We ran r²SCAN on Fe6GaAl [P4/mmm, No. 123] and found that its volume per atom is 12.1 Å3/atom.
When Mg2STe [P3m1, No. 156] (-2% [0001] uniaxial strain) is calculated with PET-OMat-S (machine-learned potential), the lowest optical phonon frequency at Γ (imaginary shown as negative) is 29.80 cm^-1.
We ran r²SCAN on ScPd2In2 [R-3m, No. 166] and found that its mean Bader effective charge QB of Sc is 1.57 e, its mean Bader effective charge QB of Pd is -0.89 e and its mean Bader effective charge QB of In is 0.10 e.
When LiBiPd2O4 [P4/nmm, No. 129] (at 300 kelvin) is calculated with r²SCAN, the median group velocity vg of the heat carriers in the direction of maximum thermal conductivity is 1.6 km s⁻¹ and the median lifetime of heat-carrying phonons along the direction of highest thermal conductivity is 43 ps.
We ran r²SCAN on SrRh6Sn6 [Immm, No. 71] and found that its electric field gradient Vzz at Sr is -3.85 ×10²¹ V/m², its asymmetry parameter of the electric field gradient at Sr is 0.02, its absolute value of the nuclear quadrupole coupling constant of strontium is 28.4 MHz and its position of the highest-frequency peak in the strontium NQR spectrum is 4.73 MHz.
When the 193Ir Mössbauer spectrum of Ir3Te4Se2 [C2/m, No. 12] is calculated with r²SCAN, the average isomer shift relative to Ir metal is -0.68 mm/s.
We ran SevenNet-l3i5 (machine-learned potential) on Ir2BC [P-6m2, No. 187] and found that its ΔHf is 0.45 eV per atom.
When BiNiO(AsO4) [P-1] is calculated with r²SCAN+U and HSE06, the frequency of the highest polar LO mode is 886 cm^-1.
We ran r²SCAN on La2Cu3Si3 [Amm2, No. 38] and found that its ⟨ε2^inter⟩ (800–2500 nm) is 26.
When the C2H20CuLi2N6O22P6(100) surface [P-1, No. 2] (terminated by H2O over O) is calculated with r²SCAN+rVV10, the calculated E_gap at the surface is 1.31 eV.
We ran r²SCAN on Rb6Ag2O [P63mc] and found that its electric field gradient Vzz at O is 0.12 ×10²¹ V/m², its asymmetry parameter of the electric field gradient at O is 0.00, its absolute value of the nuclear quadrupole coupling constant of oxygen is 0.074 MHz and its position of the highest-frequency peak in the oxygen NQR spectrum is 0.022 MHz.
When CsPb2Po(CO3)F [R3m, No. 160] is calculated with HSEsol, the ΔHf is -1.43 eV per atom.
When KAu2As [I-42d] is calculated with HSE (remark: doubtful), the calculated E_gap is 1.22 eV.
We ran r²SCAN on CeSnO4 [P4/mmm] (-4.5% biaxial strain in the (001) plane) (remark: without LO-TO splitting) and found that its highest optical phonon frequency at Γ is 647 cm^-1.
We ran r²SCAN+rVV10 on Cs6MoP4 [P6_3mc, No. 186] and found that its ΔE_hull is 0.0 meV atom⁻¹, its cohesive energy per atom is 2.83 eV per atom and its calculated density is 3.97 g/cc.
When Ag4TeSe [C2/c, No. 15] is calculated with r²SCAN, the Se 4p orbital occupancy per atom is 4.9 and the occupied Se 4p band centre relative to EF is -3.39 eV.
When the Ca6NiAs2(10-10) surface [P-62m, No. 189] (d_slab = 20.4 Å) is calculated with r²SCAN+rVV10, the density of states within about 0.2 eV of the Fermi energy is 0.493 states/eV per atom.
We ran r²SCAN on BaPb2BrF5 [P4/nmm, No. 129] and found that its Raman shift Δν̃ of the most intense peak is 354 cm^-1, its strongest Raman peak area as % of total spectral area is 28, its Raman efficiency (strongest line) is 72 ×10⁻⁹ per cm per sr, its Raman efficiency (total) is 260 ×10⁻⁹ per cm per sr and its isotropic average of the electronic dielectric tensor is 3.53.
We ran HSE on ZnCdP4 [Pc, No. 7] (applied [010]–[001] shear of +4.5%) and found that its calculated direct band gap is 2.468 eV.
When WCrRh6 [P-6m2, No. 187] is calculated with r²SCAN, the calculated E_gap is 0.00 eV.
We ran r²SCAN on Nb3Ru3Ir2 [Pmmm, No. 47] and found that its N_4d(EF) of Nb in states/(eV·Nb atom) is 0.51, its N_4d(EF) of Ru in states/(eV·Ru atom) is 0.61 and its N_5d(EF) of Ir in states/(eV·Ir atom) is 0.44.
When ZnPdF4 [I-4, No. 82] is calculated with r²SCAN (remark: elastically unstable), the calculated density is 5.15 g/cc.
When MgZnSe2 [P-6m2, No. 187] is calculated with r²SCAN, the bulk modulus is 56 GPa.
When the Re_W defect in O75W25 glass (site-averaged) is calculated with HSE (remark: this method failed its lab check; a learned potential made the glass; the carrier often lies away from the defect), the E(-1/-2) - E_VBM is 3.44 eV, the E_CBM - E(-1/-2) is 0.32 eV, the E(-2/-3) - E_VBM is 3.67 eV, the E_CBM - E(-2/-3) is 0.10 eV, the E(0/-2) - E_VBM is 3.37 eV and the E_CBM - E(0/-2) is 0.40 eV.